Simulation summary

1. Gd3NiGa5 [P-62m]: DFT (r2SCAN) Gd 5d PDOS at E_F (states/eV/Gd atom) 0.38, Gd 4f PDOS at E_F (states/eV/Gd atom) 0.020, Ni 3d PDOS at E_F (states/eV/Ni atom) 0.17, Ga 4s PDOS at E_F (states/eV/Ga atom) 0.017, Ga 4p PDOS at E_F (states/eV/Ga atom) 0.14
2. MgLa2SiO6 [I4/m], biaxial ε_∥ = +1.2%, (001) plane: DFT (PBEsol) lowest q = 0 optical phonon frequency ν_opt (minus sign if imaginary) -70.25 cm⁻¹, mean high-frequency relative permittivity 4.750, direction-averaged n(0) 2.179, birefringence n_∥ − n_⊥ relative to the optic axis 0.033
3. ZrNb3C4 [R-3m]: DFT (r2SCAN) electronic DOS at the Fermi energy 0.34 per eV per atom
4. Nb7Cu [P4/mmm], in the Nb7Au lattice: MACE-MPA-0 (machine-learned potential) lowest q = 0 optical phonon frequency ν_opt (minus sign if imaginary) 106.2 cm⁻¹
5. cubic quadruple perovskite CaMn7O12: r2SCAN+U R at λ = 450 nm 15 %, R at λ = 550 nm 14 %, R at λ = 633 nm 14 %, R at λ = 650 nm 15 %
6. NaHgSb [P63mc]: r2SCAN+rVV10 imaginary part of the interband dielectric function at 3 eV 14, imaginary part of the interband dielectric function at 5 eV 6.7
7. Cs3SbTe3 [R3m]: MACE-MPA-0 (machine-learned potential) lowest q = 0 optical phonon frequency ν_opt (minus sign if imaginary) 28.86 cm⁻¹
8. ScGeBiTe4, two-dimensional (2D) nanosheet, +0.5% in-plane biaxial strain: DFT (LDA) theoretical band gap 0.9 eV
9. Li2CaZrAs4 [P4mm]: DFT (PBEsol) volume per atom 19 A^3/atom
10. SrNiSn3 [I4mm]: DFT (r2SCAN) electron-phonon resistivity at 300 K 21 μΩ·cm
11. BaMgCrF7 [P21/c]: hybrid DFT (HSE06) theoretical band gap 5.9 eV
12. Ti5Fe4Cu [P4/mmm]: DFT (r2SCAN) wavelength of the dip in reflectivity 510 nm, reflectance at the local minimum of the reflection spectrum 50 %
13. HfPt2SSe5 [P3m1]: rVV10 stiffness matrix element C33 36.84 GPa, stiffness matrix element C44 17.89 GPa, isotropic Poisson ratio (VRH) 0.243
14. BaSr5O6 [C2/m], holes: HSE06 + spin-orbit coupling 900 K Seebeck coefficient when doped to 1e+18 carriers per cubic centimeter 832 uV/K, 900 K Seebeck coefficient when doped to 1e+19 carriers per cubic centimeter 634 uV/K, 900 K Seebeck coefficient when doped to 1e+20 carriers per cubic centimeter 436 uV/K, 900 K Seebeck coefficient when doped to 1e+21 carriers per cubic centimeter 240 uV/K
15. K2MgPd3F12 [C2/m]: DFT (r2SCAN) net spin moment 0.0 μ_B/atom
16. Ag2Cr3TaS8 [R-3m]: r2SCAN shifted to the HSE06 gap RI (long-wavelength limit) 3.38, high-frequency relative permittivity 11.4, index of refraction at 589 nm 3.38, birefringence Δn at long wavelengths 0.092, birefringence at 589 nm 0.030, direct-transition absorption onset at α = 1 × 10⁴ cm⁻¹ 0.86 eV